Calculated properties

| compound | space group | system | method | remark | result |
|---|---|---|---|---|---|
| Sr₂CuNiN₂ | Pmmm | - | r2SCAN meta-GGA | - | density of states at the Fermi energy 0.26 per eV per atom |
| LiZrPtGa | F-43m | - | GGA-PBEsol | - | theoretical largest energy gap near the Fermi level 1.407 eV; theoretical highest occupied to lowest unoccupied eigenvalue gap 1.407 eV |
| Tl₃SmY₂Se₆ | C2/m | - | r2SCAN+rVV10 | 4f levels left out | hull distance 1 meV atom⁻¹; calculated density 6.78 g/cc; formation enthalpy with spin-orbit coupling -1.572 eV atom⁻¹ |
| AuMn on amorphous SiO2 | - | - | r2SCAN meta-GGA | a learned potential made the glass | effective workfunction Φ_eff 4.570 eV; work function of the metal surface exposed by separating the interface 4.757 eV; work of separation with slabs frozen at the interface geometry 0.178 J/m² |
| La(CN₂)Cl | P2₁/m | - | r2SCAN meta-GGA | - | electron–LO-phonon coupling constant α_e 5.05; stabilisation energy of the electron polaron 231 meV; averaged LO-phonon energy E_LO 43 meV |
| CoCu₆Al₇ | P2/m | -1.5% biaxial strain parallel to (001) | r2SCAN meta-GGA | - | theoretical band-gap energy 0.00 eV |
| Mg₂Al₂O₅ (3 0 1) | Ima2 | - | r2SCAN meta-GGA | perhaps lowered by a distortion | specific surface energy 1.43 J/m² |
| Ba2SnAs2 | P4/mbm | - | r2SCAN+rVV10 | - | theoretical SOC-corrected band gap 0.00 eV |